DFT results

Fr8Sb2Te (Immm)
functional: r2SCAN+rVV10
minimum Fr–Te interatomic distance: 3.86 angstrom
minimum Fr–Sb interatomic distance: 3.92 angstrom
nearest-neighbour spacing d(Fr–Fr): 3.99 angstrom

CoTi6P2 (P-62m, No. 189)
functional: r²SCAN
minimum Ti–Co interatomic distance: 2.38 angstrom
minimum Ti–P interatomic distance: 2.59 angstrom

Sr3Mg2Ag4 (C2/m)
functional: r²SCAN
minimum Mg–Ag interatomic distance: 2.82 angstrom
nearest-neighbour spacing d(Ag–Ag): 2.88 angstrom
minimum Sr–Ag interatomic distance: 3.21 angstrom

Rh4TiSc3 (P4/mmm, No. 123)
functional: r²SCAN
minimum Ti–Rh interatomic distance: 2.68 angstrom
minimum Sc–Rh interatomic distance: 2.75 angstrom

PaY2Cs3S6 (C2/m, No. 12)
functional: r2SCAN+rVV10
minimum Pa–S interatomic distance: 2.77 angstrom
minimum Y–S interatomic distance: 2.78 angstrom
minimum Cs–S interatomic distance: 3.45 angstrom

ZnPtIrHf (F-43m, No. 216)
functional: r²SCAN
minimum Hf–Ir interatomic distance: 2.74 angstrom
minimum Hf–Pt interatomic distance: 2.74 angstrom
minimum Ir–Zn interatomic distance: 2.74 angstrom

HPOF2 (Pbca, No. 61)
functional: r2SCAN+rVV10
minimum H–P interatomic distance: 1.38 angstrom
minimum P–O interatomic distance: 1.46 angstrom
minimum P–F interatomic distance: 1.55 angstrom

KTlWSe4 (P21/m)
functional: r2SCAN+rVV10
minimum W–Se interatomic distance: 2.31 angstrom
minimum K–Se interatomic distance: 3.26 angstrom
minimum Tl–Se interatomic distance: 3.29 angstrom